Calculated properties

We ran r²SCAN on Cu4CsSe3 (space group P4/mmm) and found that its colour CIELAB (L*) is 53, its colour CIELAB (a*) is -4, its colour CIELAB (b*) is 0.00 and its colour CIELAB (C*) is 4. When PdNb2Ti (space group P4mm) is calculated with r²SCAN, the colour CIELAB (L*) is 84, the colour CIELAB (a*) is 0.00, the colour CIELAB (b*) is 7 and the colour CIELAB (C*) is 7. When CaMgPt2Ga (space group I-4m2) is calculated with r²SCAN, the colour CIELAB (L*) is 79, the colour CIELAB (a*) is 2, the colour CIELAB (b*) is 7 and the colour CIELAB (C*) is 7. When Zn3PdZr2 (space group Fmmm) is calculated with r²SCAN, the colour CIELAB (L*) is 83, the colour CIELAB (a*) is 1, the colour CIELAB (b*) is 5 and the colour CIELAB (C*) is 5.